Calculated properties

According to PBEsol+D3(BJ), selenium disulfide (P-3m1) has a formation enthalpy of 0.0 eV per atom.
According to HSE06, Al2 Cl2 Se1 Te1 (Cm) has a calculated E$_g$^dir of 3.28 eV, a calculated fundamental gap including spin–orbit effects of 3.15 eV and a calculated spin-orbit-corrected direct band-gap energy of 3.15 eV.
At the r2SCAN+rVV10 shifted to the HSE06 gap level, Rb2MnSnS4 (I-4) shows a direct optical absorption onset E$_{onset}$ at 1 μm⁻¹ of 2.83 eV, a calculated energy difference ΔE (absorption onset minus band gap) of 0.00 eV, a direct optical absorption onset E$_{onset}$ at 10 μm⁻¹ of 3.00 eV, a linear absorption coefficient (direct transitions, 589 nm) of 0.00 per μm and a η$_{max}$ of an ideal 0.5 μm thick solar cell (direct transitions only) of 6.6 %.
At the r2SCAN+rVV10 level, Si(111) with an Al$_6$Ge$_5$(11-20) overlayer shows a shortest interatomic distance across the interface of 2.37 Å.
At the HSE06 level, rock-salt LaN (Fm-3m) shows an a-axis lattice constant of 5.285 Å. In experiments on it, a = 5.3 Å (NaCl type).
At the HSE06 level, Ag1 Sn2 (Fm-3m) (on the lattice of CuSn2) shows a lowest optical phonon frequency at Γ (imaginary shown as negative) of 125.3 1/cm.
According to HSE06, a neutral Sb interstitial in Ca2MgPd3Sb4 (P-4m2) (30-atom cell, from the pure elements) (remark: doubtful: it includes the strain energy of another functional's geometry) has an E$_{form}$ of 1.9 eV.
At the r2SCAN+rVV10 level, As1 Cl1 Se1 (P2$_1$/c) shows a distance to the convex hull of 17 meV per atom, an atomization energy per atom of 2.82 eV per atom and a ρ of 4.04 g/cc.